Calculated properties

formula	symmetry	theory	cell volume V [Å³]	number of atoms in the cell
niobium(III) nitride	#186	optB86b-vdW	53.19	4